Calculated properties

According to r2SCAN+rVV10 shifted to the HSE06 gap, spinel Y2CdS4 (Fd-3m) has a 589 nm absorption coefficient due to k-conserving transitions of 0.17 per μm and a limiting efficiency of a 0.5-micrometre-thick solar cell based on the direct absorption spectrum of 12.3 %. At the r2SCAN shifted to the HSE06 gap level, LiGdNiGe (F-43m) shows a 589 nm absorption coefficient due to k-conserving transitions of 62 per μm and a limiting efficiency of a 0.5-micrometre-thick solar cell based on the direct absorption spectrum of 17.5 %. At the r2SCAN+rVV10 shifted to the HSE06 gap level, CsAg3HfS4 (P-43m) shows a 589 nm absorption coefficient due to k-conserving transitions of 0.00 per μm and a limiting efficiency of a 0.5-micrometre-thick solar cell based on the direct absorption spectrum of 1.8 %. According to r2SCAN shifted to the HSE06 gap, Ra2GdOsO6 (Fm-3m) has a 589 nm absorption coefficient due to k-conserving transitions of 0.16 per μm and a limiting efficiency of a 0.5-micrometre-thick solar cell based on the direct absorption spectrum of 7.5 %. According to r2SCAN shifted to the HSE06 gap, ScMgIrSn (F-43m) has a 589 nm absorption coefficient due to k-conserving transitions of 35 per μm and a limiting efficiency of a 0.5-micrometre-thick solar cell based on the direct absorption spectrum of 21.0 %. According to r2SCAN shifted to the HSE06 gap, antifluorite Mg2Pb has a 589 nm absorption coefficient due to k-conserving transitions of 33 per μm and a limiting efficiency of a 0.5-micrometre-thick solar cell based on the direct absorption spectrum of 1.5 %. At the r2SCAN+rVV10 shifted to the HSE06 gap level, Mg3HgPo4 (P-43m) shows a 589 nm absorption coefficient due to k-conserving transitions of 14 per μm and a limiting efficiency of a 0.5-micrometre-thick solar cell based on the direct absorption spectrum of 27.5 %. According to r2SCAN shifted to the HSE06 gap, GeV4Te4S4 (F-43m) has a 589 nm absorption coefficient due to k-conserving transitions of 36 per μm and a limiting efficiency of a 0.5-micrometre-thick solar cell based on the direct absorption spectrum of 3.8 %.